Simulation summary

- HfZrO (P2/m): r²SCAN unit-cell volume (Z = 2) 93.69 Å³
- V2RhPd (P4/mmm): r²SCAN unit-cell volume (4 atoms) 54.58 Å³
- Ba2ScFeO6 (Fm-3m): SevenNet-l3i5 (machine-learned potential) unit-cell volume (Z = 4) 542.1 Å³, volume per atom 13.55 Å³
- β-PtO2 (Pnnm): HSE06+D3 unit-cell volume 62.16 Å³, number of atoms in the cell 6
- rock-salt CsF: LDA unit-cell volume 195.1 Å³, number of atoms in the cell 8
- La12AlGaAs2 (I4/mmm): GGA-PBE unit-cell volume 949.5 Å³, number of atoms in the cell 32
- MnFeP2 (Pmc2_1): r²SCAN unit-cell volume (8 atoms) 94.72 Å³
- CrVO4-type InPO4 (Cmcm): r²SCAN unit-cell volume (Z = 4) 291.6 Å³
- SnSi2 (I4/mmm): GFN1-xTB (tight binding) unit-cell volume (6 atoms) 100.4 Å³
- rock-salt PbTe: GGA-PBEsol unit-cell volume 265.7 Å³, number of formula units Z 4, volume per atom 33.21 Å³
- GeSSe (P3m1): PBE+D3(BJ) unit-cell volume (3 atoms) 62.28 Å³
- FeS (I-4m2): LDA (remark: doubtful: the cells may be in different spin or electronic states, so their differences needn't come from the stated change) unit-cell volume (Z = 2) 56.99 Å³, volume per atom 14.25 Å³
- MnP-type CrP (Pnma): LDA unit-cell volume 91.81 Å³, number of formula units Z 4, volume per atom 11.48 Å³
- MgZnO2 (C2/m): GGA-PBEsol unit-cell volume 229.2 Å³, number of formula units Z 6, volume per atom 9.548 Å³
- C13H16Ru (P-1): PET-OMAD-S+D3(BJ) (machine-learned potential) unit-cell volume 475.8 Å³, number of atoms in the cell 60
- BaLaO (P4/nmm): r²SCAN unit-cell volume 235.0 Å³, number of formula units Z 2
- TiRuAl2 (P-6m2): LDA unit-cell volume (Z = 1) 58.45 Å³, volume per atom 14.61 Å³
- CuAuS (Cmme): r²SCAN unit-cell volume (12 atoms) 250.0 Å³
- Tl2HfO3 (Pnma): r²SCAN unit-cell volume (Z = 4) 523.4 Å³
- PuBr3-type NdBr3: r2SCAN+D3(BJ) unit-cell volume 480.2 Å³, number of formula units Z 4, volume per atom 30.01 Å³
- SrSi2 (P-3m1): GGA-PBE unit-cell volume (Z = 1) 70.80 Å³
- LaOCl (P4/nmm): AM05 unit-cell volume 115.2 Å³, number of formula units Z 2, volume per atom 19.20 Å³
- Ga2Al2N3P (P3m1): MACE-MPA-0 (machine-learned potential) unit-cell volume (Z = 1) 104.1 Å³, volume per atom 13.01 Å³
- BaMg2Sn (Cmcm): r²SCAN unit-cell volume (16 atoms) 482.9 Å³